Calculated properties

Crystal, Symmetry, Method, Remark, Magnetic moment per formula unit [μB]
CrVO4, Cmm2, r2SCAN+U, -, 0.00
YRu2Ga2, I4/mmm, r2SCAN meta-GGA, -, 0.86
WVSe2Te2, P3m1, vdW-DF-C09, another spin order may be lower, 0.85
PdTiS2, P-3m1, r2SCAN+rVV10, -, 0.00
Tc7Ir, P-6m2, r2SCAN meta-GGA, -, 0.00
CrRh2Pb, I4/mmm, PBEsol+SOC, -, 0.00
B19 TiAu, Pmma, rMS-RPBEl, other calculations of this phase find no net moment, 1.06
W3VSe8, P-6m2, HSE06 hybrid DFT, -, 1.00